Computed values

Nb2V3Al (R-3m), +2.4% biaxial strain in the (11-20) plane
functional: PET-OMAD-S (machine-learned potential)
lowest optical phonon at the zone centre (negative if imaginary): 126.1 cm⁻¹

Pd-Au-In compound PdAuIn2 (P4/mmm), at 10 gigapascals
functional: SevenNet-l3i5 (machine-learned potential)
remark: doubtful: it relaxed to a cell whose proportions differ from the given one's by over 8%
lowest optical phonon at the zone centre (negative if imaginary): 55.45 cm⁻¹

AlB2-type chromium diboride (P6/mmm), [1-100]–[11-20] shear strain: +1.5%
functional: MACE-MPA-0 (machine-learned potential)
lowest optical phonon at the zone centre (negative if imaginary): 373.1 cm⁻¹

C10H14FeN4O12 (P-1), at 8 gigapascals
functional: rVV10
lowest optical phonon at the zone centre (negative if imaginary): 75.04 cm⁻¹

Al4NAs2Bi (I-4)
functional: DFT-LDA
lowest optical phonon at the zone centre (negative if imaginary): 86.52 cm⁻¹

Te2Se (R3m), ε_biax = -1.2% in the (0001) plane
functional: rev-vdW-DF2
lowest optical phonon at the zone centre (negative if imaginary): 91.96 cm⁻¹
mean lattice thermal conductivity at 300 K: 3.464 W/(m K)
lattice thermal conductivity across the c axis at 300 K: 4.644 W/(m K)
lattice thermal conductivity along the c axis at 300 K: 1.104 W/(m K)
mean lattice thermal conductivity at 300 K with a single isotope of each element: 3.505 W/(m K)

Co-Pt-Cu compound CoPt2Cu2 (P-3m1)
functional: EAM (force field)
lowest optical phonon at the zone centre (negative if imaginary): 45.49 cm⁻¹

LiSr2AgO4 (P4/mmm)
functional: vdW-DF2
lowest optical phonon at the zone centre (negative if imaginary): 92.57 cm⁻¹

Fe2As2O7 (C2/m)
functional: CHGNet 0.3.0 (machine-learned potential)
remark: doubtful: it relaxed to a cell whose proportions differ from the given one's by over 8%
lowest optical phonon at the zone centre (negative if imaginary): -71.01 cm⁻¹

iron bismuth arsenide (Fe4BiAs) (Imma)
functional: GGA-PBEsol
lowest optical phonon at the zone centre (negative if imaginary): 69.63 cm⁻¹

Sc-Pt-Cu-In compound ScPtCuIn (F-43m)
functional: MACE-MPA-0 (machine-learned potential)
lowest optical phonon at the zone centre (negative if imaginary): 75.17 cm⁻¹

hafnium zirconium sulfide (Hf2ZrS6) (Cm)
functional: r²SCAN
lowest optical phonon at the zone centre (negative if imaginary): 59.79 cm⁻¹
mean electronic relative permittivity: 8.662
long-wavelength refractive index (mean over directions): 2.943

Al4N2PAs (I-42m)
functional: r²SCAN
lowest optical phonon at the zone centre (negative if imaginary): 177.8 cm⁻¹

Rb2PdSSe (Imm2)
functional: PET-OMat-S (machine-learned potential)
lowest optical phonon at the zone centre (negative if imaginary): 51.41 cm⁻¹

MgIn2SnAs4 (I-42m), +1.5% biaxial strain in the (001) plane
functional: r²SCAN
lowest optical phonon at the zone centre (negative if imaginary): 62.52 cm⁻¹

gold aluminum selenide (AuAlSe2) (P-4m2)
functional: r2SCAN+rVV10
lowest optical phonon at the zone centre (negative if imaginary): -103.1 cm⁻¹

Cu2IrGa (P4/mmm)
functional: PET-OMAD-S (machine-learned potential)
lowest optical phonon at the zone centre (negative if imaginary): 127.2 cm⁻¹

calcium magnesium bismuth iodide (CaMgBiI) (R-3m)
functional: rVV10
lowest optical phonon at the zone centre (negative if imaginary): 32.19 cm⁻¹

HfRu3B (Pm-3m)
functional: GGA-PBEsol
lowest optical phonon at the zone centre (negative if imaginary): 133.6 cm⁻¹

cadmium mercury beryllium telluride (Cd2HgBeTe4) (Cm)
functional: PET-OMat-S (machine-learned potential)
lowest optical phonon at the zone centre (negative if imaginary): 23.25 cm⁻¹

MgMn2SiO6 (R3)
functional: MACE-MPA-0 (machine-learned potential)
remark: not the ground state
lowest optical phonon at the zone centre (negative if imaginary): 170.4 cm⁻¹

CrC2 (P6/mmm)
functional: r²SCAN
remark: not the ground state
lowest optical phonon at the zone centre (negative if imaginary): -566.1 cm⁻¹

ordered V5In0.5Ga0.5 (C2/m)
functional: PET-OMAD-S (machine-learned potential)
lowest optical phonon at the zone centre (negative if imaginary): 75.15 cm⁻¹

B2PSb (C2/m)
functional: HSE
lowest optical phonon at the zone centre (negative if imaginary): -215.1 cm⁻¹